First-principles data

Crystal; Space group; Functional; Result
AlHfNiRu; F-43m; DFT (PBEsol); unit-cell volume (Z = 4) 230.3 Å³
K2O6TaZr; Fm-3m; r2SCAN meta-GGA; "unit-cell volume 546.1 Å³; number of formula units Z 4"
cubic perovskite PbSnO3; Pm-3m; DFT (PBEsol); "unit-cell volume 67.29 Å³; number of atoms in the cell 5; volume per atom 13.46 Å³"
MgPb3Sr2; Cm; r2SCAN meta-GGA; "unit-cell volume 390.5 Å³; number of atoms in the cell 12"
Al7N2P5; I-4m2; LAK; "unit-cell volume 482.2 Å³; number of atoms in the cell 28"
RbSb2Te4Tl; C2; r²SCAN+rVV10; unit-cell volume (Z = 2) 628.0 Å³
CuIn5; P4/mmm; r²SCAN+D3(BJ)-ATM; "unit-cell volume 136.4 Å³; number of formula units Z 1"
Mg4P2Te; Fd-3m; r2SCAN meta-GGA; unit-cell volume (56 atoms) 1385 Å³
MgPdPtSn; F-43m; r2SCAN meta-GGA; "unit-cell volume (Z = 4) 267.8 Å³; volume per atom 16.74 Å³"
GaN5Si3; P63/mmc; r2SCAN meta-GGA; "unit-cell volume 205.9 Å³; number of formula units Z 2"
ScBiO3; R3c; MACE-MPA-0 (machine-learned potential); "unit-cell volume (hexagonal axes) 427.5 Å³; number of formula units Z 6; volume per atom 14.25 Å³"
BaMg2Te3; C2/m; r2SCAN meta-GGA; "unit-cell volume 772.3 Å³; number of formula units Z 4"
MgO2Zn; R-3m; r2SCAN meta-GGA; "unit-cell volume (hexagonal axes) 114.0 Å³; number of atoms in the cell 12; volume per atom 9.503 Å³"
GePb2Se2Te; P3m1; DFT (PBEsol); "unit-cell volume 166.4 Å³; number of atoms in the cell 6"
CdHg2MgTe4; R3m; DFT (PBEsol); "unit-cell volume (hexagonal axes) 819.4 Å³; number of formula units Z 3; volume per atom 34.14 Å³"
Pt2Ni2GeSi3; Pm; DFT (PBEsol); "unit-cell volume (8 atoms) 109.7 Å³; volume per atom 13.71 Å³"